largely disordered AlNi/amorphous ZrO$_2$ gate stack, with 4.5 interfacial O atoms per nm² | r²SCAN with HSE06 band edges (remark: a learned potential made the glass; doubtful) | hole barrier: 3.957 eV
Ta$_3$Sb/amorphous SiO$_2$ gate stack | r²SCAN with HSE06 band edges (remark: a learned potential made the glass; doubtful) | hole barrier: 4.743 eV